Computed values

* C₆H₁₂N₂O₆P₂Zn₂ (P2₁/c): r²SCAN+SOC valence spin splitting 0.00 meV, valence spin splitting coefficient α 0.00 eV Å, conduction spin splitting 0.00 meV, conduction spin splitting coefficient α 0.00 eV Å
* MgH4C4O6 (I222): r²SCAN+SOC valence spin splitting 0.00 meV, conduction spin splitting 0.00 meV
* SnH5C2PO3 (Cc): r²SCAN+SOC valence spin splitting 2 meV, conduction spin splitting 10 meV
* C₇H₅ClO₂Ru (P2₁/c): r²SCAN+SOC valence spin splitting 0.00 meV, valence spin splitting coefficient α 0.00 eV Å, conduction spin splitting 0.00 meV, conduction spin splitting coefficient α 0.00 eV Å
* SrSbF₅ (Pbcm): r²SCAN+SOC valence spin splitting 0.00 meV, valence spin splitting coefficient α 0.00 eV Å, conduction spin splitting 0.00 meV, conduction spin splitting coefficient α 0.00 eV Å
* Rb₃BaMg₂F₉ (P3̄m1): r²SCAN+SOC valence spin splitting 0.00 meV, valence spin splitting coefficient α 0.00 eV Å, conduction spin splitting 0.00 meV, conduction spin splitting coefficient α 0.00 eV Å
* C₁₄H₈Cl₂ (P1̄): r²SCAN+SOC valence spin splitting 0.00 meV, valence spin splitting coefficient α 0.00 eV Å, conduction spin splitting 0.00 meV, conduction spin splitting coefficient α 0.00 eV Å
* CsMgAsS₃ (P2₁/m): r²SCAN+SOC valence spin splitting 0.00 meV, valence spin splitting coefficient α 0.00 eV Å, conduction spin splitting 0.00 meV, conduction spin splitting coefficient α 0.00 eV Å
* C₄H₂N₂O₂STl₂ (P2₁/c): r²SCAN+SOC valence spin splitting 0.00 meV, valence spin splitting coefficient α 0.00 eV Å, conduction spin splitting 0.00 meV, conduction spin splitting coefficient α 0.00 eV Å
* NaAgCl4 (P21/c): r²SCAN+SOC valence spin splitting 0.00 meV, valence spin splitting coefficient α 0.00 eV Å, conduction spin splitting 0.00 meV, conduction spin splitting coefficient α 0.00 eV Å
* Rb₂K₅O₂I₃ (I4/mmm): r²SCAN+SOC valence spin splitting 0.00 meV, valence spin splitting coefficient α 0.00 eV Å, conduction spin splitting 0.00 meV, conduction spin splitting coefficient α 0.00 eV Å
* Cs₃InBr₆ (P4₂/m): r²SCAN+SOC valence spin splitting 0.00 meV, valence spin splitting coefficient α 0.00 eV Å, conduction spin splitting 0.00 meV, conduction spin splitting coefficient α 0.00 eV Å
* horváthite-(Y) (NaY(CO₃)F₂): r²SCAN+SOC valence spin splitting 0.00 meV, valence spin splitting coefficient α 0.00 eV Å, conduction spin splitting 0.00 meV, conduction spin splitting coefficient α 0.00 eV Å
* Ga₂AlTe₃ (C2/m): r²SCAN+SOC valence spin splitting 0.00 meV, valence spin splitting coefficient α 0.00 eV Å, conduction spin splitting 0.00 meV, conduction spin splitting coefficient α 0.00 eV Å
* Cs₂Sb₄S₇ (P2₁/c): r²SCAN+SOC valence spin splitting 0.00 meV, valence spin splitting coefficient α 0.00 eV Å, conduction spin splitting 0.00 meV, conduction spin splitting coefficient α 0.00 eV Å
* CuAs₂Cl (R3m): r²SCAN+SOC valence spin splitting 32 meV, conduction spin splitting 47 meV
* AgP3S6 (P2/c): r²SCAN+SOC valence spin splitting 0.00 meV, valence spin splitting coefficient α 0.00 eV Å, conduction spin splitting 0.00 meV, conduction spin splitting coefficient α 0.00 eV Å
* C₁₀H₂₀Cl₂N₂O₂Si₂ (P2₁/c): r²SCAN+SOC valence spin splitting 0.00 meV, valence spin splitting coefficient α 0.00 eV Å, conduction spin splitting 0.00 meV, conduction spin splitting coefficient α 0.00 eV Å
* CsK₂Ag₃Bi₂ (R3̄m): r²SCAN+SOC valence spin splitting 0.00 meV, valence spin splitting coefficient α 0.00 eV Å, conduction spin splitting 0.00 meV, conduction spin splitting coefficient α 0.00 eV Å
* CaTi₂O₅ (Pbam): r²SCAN+SOC valence spin splitting 0.00 meV, valence spin splitting coefficient α 0.00 eV Å, conduction spin splitting 0.00 meV, conduction spin splitting coefficient α 0.00 eV Å
* Mg2In2Se5 (P-3m1): r²SCAN+SOC valence spin splitting 0.00 meV, valence spin splitting coefficient α 0.00 eV Å, conduction spin splitting 0.00 meV, conduction spin splitting coefficient α 0.00 eV Å
* Na3Ca2BiO6 (Fddd): r²SCAN+SOC valence spin splitting 0.00 meV, valence spin splitting coefficient α 0.00 eV Å, conduction spin splitting 0.00 meV, conduction spin splitting coefficient α 0.00 eV Å
* C₂H₃CdCl₂N₃S (P2₁/c): r²SCAN+SOC valence spin splitting 0.00 meV, valence spin splitting coefficient α 0.00 eV Å, conduction spin splitting 0.00 meV, conduction spin splitting coefficient α 0.00 eV Å
* C₁₀H₄Cl₅NO₂S (P1̄): r²SCAN+SOC valence spin splitting 0.00 meV, valence spin splitting coefficient α 0.00 eV Å, conduction spin splitting 0.00 meV, conduction spin splitting coefficient α 0.00 eV Å
* C14H17N3O4 (P-1): r²SCAN+SOC valence spin splitting 0.00 meV, valence spin splitting coefficient α 0.00 eV Å, conduction spin splitting 0.00 meV, conduction spin splitting coefficient α 0.00 eV Å
* AgZnF₅ (P1̄): r²SCAN+SOC valence spin splitting 0.00 meV, valence spin splitting coefficient α 0.00 eV Å, conduction spin splitting 0.00 meV, conduction spin splitting coefficient α 0.00 eV Å
* TlBi(CO3)2 (C2/c): r²SCAN+SOC valence spin splitting 0.00 meV, valence spin splitting coefficient α 0.00 eV Å, conduction spin splitting 0.00 meV, conduction spin splitting coefficient α 0.00 eV Å
* RbCdCl3 (Pnma): r²SCAN+SOC valence spin splitting 0.00 meV, valence spin splitting coefficient α 0.00 eV Å, conduction spin splitting 0.00 meV, conduction spin splitting coefficient α 0.00 eV Å
* CsZn₄Sb₃O₁₂ (R3): r²SCAN+SOC valence spin splitting 0.00 meV, conduction spin splitting 0.00 meV
* LiBaBiS₃ (Pnma): r²SCAN+SOC valence spin splitting 0.00 meV, valence spin splitting coefficient α 0.00 eV Å, conduction spin splitting 0.00 meV, conduction spin splitting coefficient α 0.00 eV Å
* BaGe₂O₂N₂ (Pbcn): r²SCAN+SOC valence spin splitting 0.00 meV, valence spin splitting coefficient α 0.00 eV Å, conduction spin splitting 0.00 meV, conduction spin splitting coefficient α 0.00 eV Å
* LiCuTe (P4/nmm): r²SCAN+SOC valence spin splitting 0.00 meV, valence spin splitting coefficient α 0.00 eV Å, conduction spin splitting 0.00 meV, conduction spin splitting coefficient α 0.00 eV Å